Calculated properties

* ZnTi4N2S in P-6m2: r2SCAN meta-GGA (ρλ)_max (worst transport axis) 30.4 ×10⁻¹⁶ Ω m²
* Ga4Zn2Ca3 in C2/m: r2SCAN meta-GGA (ρλ)_max (worst transport axis) 27.9 ×10⁻¹⁶ Ω m²
* ordered PdSn0.5Ge0.5 in Pmc21: r2SCAN meta-GGA (ρλ)_max (worst transport axis) 23.3 ×10⁻¹⁶ Ω m²
* Au2Ag5 in C2/c: r2SCAN meta-GGA (ρλ)_max (worst transport axis) 11.7 ×10⁻¹⁶ Ω m²
* Ni6YAs4 in P-6m2: r2SCAN meta-GGA (ρλ)_max (worst transport axis) 21.9 ×10⁻¹⁶ Ω m²
* In2Pd4Hf3 in P-3m1: r2SCAN meta-GGA (ρλ)_max (worst transport axis) 33.0 ×10⁻¹⁶ Ω m²
* ZnPd6Ba2Ge in C2/m: r2SCAN meta-GGA (ρλ)_max (worst transport axis) 40.7 ×10⁻¹⁶ Ω m²
* Al7PdBa2 in P-4m2: r2SCAN meta-GGA (ρλ)_max (worst transport axis) 32.4 ×10⁻¹⁶ Ω m²
* CuNi14As in Amm2: r2SCAN meta-GGA (ρλ)_max (worst transport axis) 12.6 ×10⁻¹⁶ Ω m², transport spin polarisation 39 %
* SnPdAs in P21/c: r2SCAN meta-GGA (ρλ)_max (worst transport axis) 61.7 ×10⁻¹⁶ Ω m²
* Ti4Co2Ni3 in C2/m: r2SCAN meta-GGA (ρλ)_max (worst transport axis) 19.9 ×10⁻¹⁶ Ω m², transport spin polarisation -2 %
* NiFe2 in Cmcm: r2SCAN meta-GGA (ρλ)_max (worst transport axis) 10.2 ×10⁻¹⁶ Ω m², transport spin polarisation 75 %
* MnMg8 in I4/mmm: r2SCAN meta-GGA (ρλ)_max (worst transport axis) 12.1 ×10⁻¹⁶ Ω m², transport spin polarisation 26 %
* Al12Ga3Zn in P4/mmm: r2SCAN meta-GGA (ρλ)_max (worst transport axis) 6.63 ×10⁻¹⁶ Ω m²
* GaZn2Zr3 in Cmmm: r2SCAN meta-GGA (ρλ)_max (worst transport axis) 22.1 ×10⁻¹⁶ Ω m²
* ZrNiLa2S5 in Cmc21: r2SCAN meta-GGA (ρλ)_max (worst transport axis) 896 ×10⁻¹⁶ Ω m²
* LuHCl in R-3m: r2SCAN+rVV10 (ρλ)_max (worst transport axis) 487 ×10⁻¹⁶ Ω m²
* Ti12NiZn3 in P4/mmm: r2SCAN meta-GGA (ρλ)_max (worst transport axis) 27.2 ×10⁻¹⁶ Ω m², transport spin polarisation 10 %
* Y7NBr12 in R-3: r2SCAN+rVV10 (ρλ)_max (worst transport axis) 174 ×10⁻¹⁶ Ω m²
* Ti2GaSr3O9 in P-3m1: r2SCAN meta-GGA (ρλ)_max (worst transport axis) 38.5 ×10⁻¹⁶ Ω m², transport spin polarisation -94 %
* Ga3Ir2RhTi3 in P-62m: r2SCAN meta-GGA (ρλ)_max (worst transport axis) 118 ×10⁻¹⁶ Ω m²
* Ga4AgLa5 in P4/mmm: r2SCAN meta-GGA (ρλ)_max (worst transport axis) 57.5 ×10⁻¹⁶ Ω m²
* FeNi in Pmma: r2SCAN meta-GGA (ρλ)_max (worst transport axis) 11.2 ×10⁻¹⁶ Ω m², transport spin polarisation 61 %
* Sn2MnTi6 in P-62m: r2SCAN meta-GGA (ρλ)_max (worst transport axis) 38.2 ×10⁻¹⁶ Ω m²
* V3Pd in Cmmm: r2SCAN meta-GGA (ρλ)_max (worst transport axis) 17.9 ×10⁻¹⁶ Ω m²
* Sn2InPd2RhLa3 in Amm2: r2SCAN meta-GGA (ρλ)_max (worst transport axis) 29.0 ×10⁻¹⁶ Ω m²
* InNi4La2Si3 in P-4m2: r2SCAN meta-GGA (ρλ)_max (worst transport axis) 26.0 ×10⁻¹⁶ Ω m²
* Ho5Ga3 in P63/mcm: r2SCAN meta-GGA (ρλ)_max (worst transport axis) 46.4 ×10⁻¹⁶ Ω m², transport spin polarisation 0.0 %
* Co5TaTi4 in P4/mmm: r2SCAN meta-GGA (ρλ)_max (worst transport axis) 18.8 ×10⁻¹⁶ Ω m², transport spin polarisation 38 %
* Ga2Ni2Zr in P4/nmm: r2SCAN meta-GGA (ρλ)_max (worst transport axis) 32.1 ×10⁻¹⁶ Ω m², transport spin polarisation 15 %
* Er2NiAs2 in P63/mmc: r2SCAN meta-GGA (ρλ)_max (worst transport axis) 64.2 ×10⁻¹⁶ Ω m²
* RhCuSr2O6 in I4/m: r2SCAN meta-GGA (ρλ)_max (worst transport axis) 51.2 ×10⁻¹⁶ Ω m², transport spin polarisation -100 %